Calculated properties

1. CdSnSbP (space group #9): r2SCAN with spin–orbit coupling (remark: The undoped crystal's own electrons and holes change the coefficient by 10 μV/K or more up to 10¹⁸ per cm³ at 600 K and up to 10¹⁹ at 900 K, and the second set's often at heavier doping and lower temperature too. Those values, of which some even have their sign reversed, hang on the gap, and on giving electrons and holes the same relaxation time. r2SCAN usually makes a gap too narrow. HSE06 gives these bands a gap of 0.56 eV) intrinsic conductivity normalised by the scattering time τ along the axis of highest σ at room temperature 0.0070 ×10¹⁸ per Ω m s, intrinsic conductivity normalised by the scattering time τ along the axis of highest σ at 600 K 0.23 ×10¹⁸ per Ω m s, intrinsic conductivity normalised by the scattering time τ along the axis of highest σ at 900 K 0.89 ×10¹⁸ per Ω m s, undoped σ/τ along the second-best conducting axis at room temperature 0.0043 ×10¹⁸ per Ω m s, undoped σ/τ along the second-best conducting axis at 600 K 0.15 ×10¹⁸ per Ω m s, undoped σ/τ along the second-best conducting axis at 900 K 0.61 ×10¹⁸ per Ω m s
2. LaY2In3Te6 (space group #12): HSE06 with spin–orbit coupling intrinsic conductivity normalised by the scattering time τ along the axis of highest σ at room temperature 0.011 ×10¹⁸ per Ω m s, intrinsic conductivity normalised by the scattering time τ along the axis of highest σ at 600 K 0.39 ×10¹⁸ per Ω m s, intrinsic conductivity normalised by the scattering time τ along the axis of highest σ at 900 K 1.6 ×10¹⁸ per Ω m s, undoped σ/τ along the second-best conducting axis at room temperature 0.0095 ×10¹⁸ per Ω m s, undoped σ/τ along the second-best conducting axis at 600 K 0.37 ×10¹⁸ per Ω m s, undoped σ/τ along the second-best conducting axis at 900 K 1.5 ×10¹⁸ per Ω m s
3. ordered HfSe1.5S1.5 (space group #6): HSE06 with spin–orbit coupling intrinsic conductivity normalised by the scattering time τ along the axis of highest σ at 600 K 0.00015 ×10¹⁸ per Ω m s, intrinsic conductivity normalised by the scattering time τ along the axis of highest σ at 900 K 0.013 ×10¹⁸ per Ω m s, undoped σ/τ along the second-best conducting axis at 600 K 9e-05 ×10¹⁸ per Ω m s, undoped σ/τ along the second-best conducting axis at 900 K 0.0095 ×10¹⁸ per Ω m s, σ_3/τ (undoped, 600 K) 4.7e-06 ×10¹⁸ per Ω m s, σ_3/τ (undoped, 900 K) 0.00031 ×10¹⁸ per Ω m s
4. ordered ZnSnSb1.5P0.5 (space group #5): HSE06 with spin–orbit coupling σ_3/τ (undoped, 300 K) 1.3e-05 ×10¹⁸ per Ω m s, σ_3/τ (undoped, 600 K) 0.0095 ×10¹⁸ per Ω m s, σ_3/τ (undoped, 900 K) 0.12 ×10¹⁸ per Ω m s
5. BaMg2Pb2 (space group #129): r2SCAN with spin–orbit coupling (remark: The undoped crystal's own electrons and holes change the coefficient by 10 μV/K or more up to 10²¹ per cm³ at 300 K, up to 10²¹ at 600 K and up to 10²¹ at 900 K, and the second set's often at heavier doping and lower temperature too. Those values, of which some even have their sign reversed, hang on the overlap, and on giving electrons and holes the same relaxation time. r2SCAN can close a real gap. HSE06 gives these bands no gap) undoped electrical conductivity over relaxation time at room temperature 240 ×10¹⁸ per Ω m s, undoped electrical conductivity over relaxation time at 600 K 230 ×10¹⁸ per Ω m s, undoped electrical conductivity over relaxation time at 900 K 220 ×10¹⁸ per Ω m s
6. Cu2MgSnTe4 (space group #82): r2SCAN with spin–orbit coupling (remark: The undoped crystal's own electrons and holes change the coefficient by 10 μV/K or more up to 10¹⁹ per cm³ at 300 K, up to 10²⁰ at 600 K and up to 10²⁰ at 900 K, and the second set's often at heavier doping and lower temperature too. Those values, of which some even have their sign reversed, hang on the gap, and on giving electrons and holes the same relaxation time. r2SCAN usually makes a gap too narrow. HSE06 gives these bands a gap of 0.54 eV) intrinsic electrical conductivity in the a direction divided by the relaxation time at room temperature 0.33 ×10¹⁸ per Ω m s, intrinsic electrical conductivity in the a direction divided by the relaxation time at 600 K 2.0 ×10¹⁸ per Ω m s, intrinsic electrical conductivity in the a direction divided by the relaxation time at 900 K 4.7 ×10¹⁸ per Ω m s, undoped conductivity σ along lattice vector c divided by scattering time τ at room temperature 0.28 ×10¹⁸ per Ω m s, undoped conductivity σ along lattice vector c divided by scattering time τ at 600 K 1.6 ×10¹⁸ per Ω m s, undoped conductivity σ along lattice vector c divided by scattering time τ at 900 K 3.5 ×10¹⁸ per Ω m s